When ZnSr2P2 (Ibam) is calculated with r²SCAN+rVV10, the molar heat capacity at constant volume at 50 K is 38.0 J/(mol K), the molar heat capacity at constant volume at 100 K is 80.5 J/(mol K), the molar heat capacity at constant volume at 200 K is 109.5 J/(mol K), the molar heat capacity at constant volume at 298 K is 117.5 J/(mol K), the molar heat capacity at constant volume at 600 K is 123.0 J/(mol K) and the molar heat capacity at constant volume at 1000 K is 124.0 J/(mol K). We ran r²SCAN on ZrMg2BiO6 (R3) and found that its molar heat capacity at constant volume at 50 K is 23 J/(mol K), its molar heat capacity at constant volume at 100 K is 72 J/(mol K), its molar heat capacity at constant volume at 200 K is 156 J/(mol K), its molar heat capacity at constant volume at 298 K is 197 J/(mol K), its molar heat capacity at constant volume at 600 K is 234 J/(mol K) and its molar heat capacity at constant volume at 1000 K is 244 J/(mol K). When FeTlS2 (C2/m) is calculated with r²SCAN, the molar heat capacity at constant volume at 50 K is 41.2 J/(mol K), the molar heat capacity at constant volume at 100 K is 62.4 J/(mol K), the molar heat capacity at constant volume at 200 K is 84.4 J/(mol K), the molar heat capacity at constant volume at 298 K is 92.0 J/(mol K), the molar heat capacity at constant volume at 600 K is 97.6 J/(mol K) and the molar heat capacity at constant volume at 1000 K is 98.8 J/(mol K). When Cu2Si2As3P (C2) is calculated with r²SCAN, the molar heat capacity at constant volume at 50 K is 48.0 J/(mol K), the molar heat capacity at constant volume at 100 K is 102.4 J/(mol K), the molar heat capacity at constant volume at 200 K is 158.4 J/(mol K), the molar heat capacity at constant volume at 298 K is 178.4 J/(mol K), the molar heat capacity at constant volume at 600 K is 193.6 J/(mol K) and the molar heat capacity at constant volume at 1000 K is 197.6 J/(mol K). We ran r²SCAN+rVV10 on Cu2Mg2Ca3Sb4 (P-3m1) and found that its molar heat capacity at constant volume at 50 K is 98 J/(mol K), its molar heat capacity at constant volume at 100 K is 190 J/(mol K), its molar heat capacity at constant volume at 200 K is 246 J/(mol K), its molar heat capacity at constant volume at 298 K is 261 J/(mol K), its molar heat capacity at constant volume at 600 K is 271 J/(mol K) and its molar heat capacity at constant volume at 1000 K is 273 J/(mol K). When BaVS2O8 (R-3) is calculated with r²SCAN+U, the molar heat capacity at constant volume at 50 K is 41 J/(mol K), the molar heat capacity at constant volume at 100 K is 96 J/(mol K), the molar heat capacity at constant volume at 200 K is 158 J/(mol K), the molar heat capacity at constant volume at 298 K is 197 J/(mol K), the molar heat capacity at constant volume at 600 K is 258 J/(mol K) and the molar heat capacity at constant volume at 1000 K is 282 J/(mol K). We ran r²SCAN on γ-Rh2SrAs2 and found that its molar heat capacity at constant volume at 50 K is 43.5 J/(mol K), its molar heat capacity at constant volume at 100 K is 85.5 J/(mol K), its molar heat capacity at constant volume at 200 K is 112.0 J/(mol K), its molar heat capacity at constant volume at 298 K is 118.5 J/(mol K), its molar heat capacity at constant volume at 600 K is 123.0 J/(mol K) and its molar heat capacity at constant volume at 1000 K is 124.0 J/(mol K). We ran r²SCAN+rVV10 on ordered AlSb0.75As0.25 (P-43m) and found that its molar heat capacity at constant volume at 50 K is 13.8 J/(mol K), its molar heat capacity at constant volume at 100 K is 26.4 J/(mol K), its molar heat capacity at constant volume at 200 K is 40.2 J/(mol K), its molar heat capacity at constant volume at 298 K is 45.0 J/(mol K), its molar heat capacity at constant volume at 600 K is 48.6 J/(mol K) and its molar heat capacity at constant volume at 1000 K is 49.4 J/(mol K). We ran r²SCAN on Zr3Ni4Bi4 (I-42m) and found that its molar heat capacity at constant volume at 50 K is 87 J/(mol K), its molar heat capacity at constant volume at 100 K is 185 J/(mol K), its molar heat capacity at constant volume at 200 K is 245 J/(mol K), its molar heat capacity at constant volume at 298 K is 261 J/(mol K), its molar heat capacity at constant volume at 600 K is 271 J/(mol K) and its molar heat capacity at constant volume at 1000 K is 273 J/(mol K). When K2Pb(OH)6 (R-3) is calculated with r²SCAN, the molar heat capacity at constant volume at 50 K is 52 J/(mol K), the molar heat capacity at constant volume at 100 K is 117 J/(mol K), the molar heat capacity at constant volume at 200 K is 184 J/(mol K), the molar heat capacity at constant volume at 298 K is 225 J/(mol K), the molar heat capacity at constant volume at 600 K is 286 J/(mol K) and the molar heat capacity at constant volume at 1000 K is 316 J/(mol K). We ran r²SCAN on Cm6HfO12 (R-3) and found that its isochoric heat capacity (50 K) is 0.58 k_B per atom, its isochoric heat capacity (100 K) is 1.27 k_B per atom, its isochoric heat capacity (200 K) is 2.18 k_B per atom, its isochoric heat capacity (298 K) is 2.55 k_B per atom, its isochoric heat capacity (600 K) is 2.87 k_B per atom and its isochoric heat capacity (1000 K) is 2.96 k_B per atom. We ran r²SCAN+rVV10 on HgAg2GeTeS3 (Cm) and found that its molar heat capacity at constant volume at 50 K is 84.8 J/(mol K), its molar heat capacity at constant volume at 100 K is 132.8 J/(mol K), its molar heat capacity at constant volume at 200 K is 174.4 J/(mol K), its molar heat capacity at constant volume at 298 K is 187.2 J/(mol K), its molar heat capacity at constant volume at 600 K is 196.0 J/(mol K) and its molar heat capacity at constant volume at 1000 K is 198.4 J/(mol K). When Pr3Si2S8I (C2/c) is calculated with r²SCAN, the molar heat capacity at constant volume at 50 K is 92 J/(mol K), the molar heat capacity at constant volume at 100 K is 188 J/(mol K), the molar heat capacity at constant volume at 200 K is 273 J/(mol K), the molar heat capacity at constant volume at 298 K is 308 J/(mol K), the molar heat capacity at constant volume at 600 K is 337 J/(mol K) and the molar heat capacity at constant volume at 1000 K is 344 J/(mol K). We ran r²SCAN+rVV10 on grumiplucite (HgBi2S4) (C2/m) and found that its molar heat capacity at constant volume at 50 K is 67.9 J/(mol K), its molar heat capacity at constant volume at 100 K is 114.8 J/(mol K), its molar heat capacity at constant volume at 200 K is 153.3 J/(mol K), its molar heat capacity at constant volume at 298 K is 163.8 J/(mol K), its molar heat capacity at constant volume at 600 K is 171.5 J/(mol K) and its molar heat capacity at constant volume at 1000 K is 173.6 J/(mol K). We ran r²SCAN+rVV10 on BaGdCuSe3 (Cmcm) and found that its molar heat capacity at constant volume at 50 K is 65.4 J/(mol K), its molar heat capacity at constant volume at 100 K is 115.2 J/(mol K), its molar heat capacity at constant volume at 200 K is 139.8 J/(mol K), its molar heat capacity at constant volume at 298 K is 145.2 J/(mol K), its molar heat capacity at constant volume at 600 K is 148.2 J/(mol K) and its molar heat capacity at constant volume at 1000 K is 149.4 J/(mol K). When stannite SnHgCu2S4 is calculated with r²SCAN, the molar heat capacity at constant volume at 50 K is 68.0 J/(mol K), the molar heat capacity at constant volume at 100 K is 120.0 J/(mol K), the molar heat capacity at constant volume at 200 K is 168.8 J/(mol K), the molar heat capacity at constant volume at 298 K is 184.0 J/(mol K), the molar heat capacity at constant volume at 600 K is 195.2 J/(mol K) and the molar heat capacity at constant volume at 1000 K is 198.4 J/(mol K).